Q: What does r²SCAN give for orthorhombic lanthanum bismuth tantalum oxide LaBi2TaO7 [Imma, orthorhombic]?
A: The magnetic moment is 0.00 μB per formula unit.

Task: estimate the GGA-PBEsol result for rhombohedral BaSrLaRuO6 [R3, rhombohedral] (remark: another spin order may be lower).
Answer: magnetic moment 3.0 μB per formula unit

Q: What does r²SCAN give for Heusler MnRu2Sb (remark: other calculations of this phase find no net moment)?
A: The magnetic moment is 4.08 μB per formula unit.

Task: estimate the HSE result for Zn4B6O13 [I-43m].
Answer: magnetic moment 0.00 μB per formula unit

Task: estimate the WC result for rhombohedral bismuth ruthenium iron oxide BiRuFe2O6 [R3, rhombohedral] (remark: another spin order may be lower).
Answer: magnetic moment 1.00 μB per formula unit

Task: estimate the r2SCAN+rVV10 result for cubic Ba3GeO [Im-3, cubic].
Answer: magnetic moment 0.00 μB per formula unit

Task: estimate the r²SCAN result for monoclinic Gd4Ni11In20 intermetallic [C2/m, monoclinic].
Answer: magnetic moment 0.00 μB per formula unit

Q: What does rev-vdW-DF2 give for cubic PI4Br [P-43m, cubic]?
A: The magnetic moment is 0.00 μB per formula unit.